## orthorhombic K₂PdO₂ (space group No. 71)
PBEsol results
volume of the conventional unit cell (10 atoms): 158.8 Å³

## MgNi2O4 (space group Cm)
r2SCAN+U results
cell volume (Z = 4): 276.4 Å³
volume per atom: 9.870 Å³

## hexagonal sodium antimonide (space group No. 194)
revPBE results
unit cell volume: 248.9 Å³
number of atoms in the cell: 8
volume per atom: 31.11 Å³

## orthorhombic LaRh₂GeN (space group No. 63)
r2SCAN results
cell volume (20 atoms): 324.8 Å³

## BaLuFe4O7 (space group I-4)
PBEsol results
unit cell volume (26 atoms): 341.9 Å³

## cubic AgAuSn (space group No. 216)
GAM results
cell volume V (Z = 4): 303.8 Å³
volume per atom: 25.32 Å³

## orthorhombic tantalum(V) nitride (space group No. 63)
PBEsol results
volume of the conventional unit cell: 406.1 Å³
number of formula units Z: 4

## low-pressure magnesium boron nitride
r2SCANh results
cell volume V (14 atoms): 172.2 Å³